Simulation summary

Formula & Symmetry & Theory & Result \\
\hline
Cu3CsO2 & P-3m1 & HSE06 hybrid DFT & electronic dielectric constant 3.76; refraction index 1.94; optical birefringence 0.384; sub-bandgap reflectance 0.102; electronic polarizability 14.4 Å³ per formula unit \\
CuBiP2Se6 & R-3 & HSE06 hybrid DFT & electronic dielectric constant 8.55; refraction index 2.92; optical birefringence 0.711; sub-bandgap reflectance 0.240; electronic polarizability 43.1 Å³ per formula unit \\
hafnium tetraiodide & C2/c & r2SCAN and r2SCAN+rVV10 & electronic dielectric constant 4.76; lattice contribution to the permittivity ε_latt 2.20; refraction index 2.18; optical birefringence 0.124; sub-bandgap reflectance 0.138; electronic polarizability 26.8 Å³ per formula unit \\
TiNaKO3 & C2/c & HSE06 hybrid DFT & electronic dielectric constant 2.99; refraction index 1.73; optical birefringence 0.203; sub-bandgap reflectance 0.071; electronic polarizability 8.12 Å³ per formula unit \\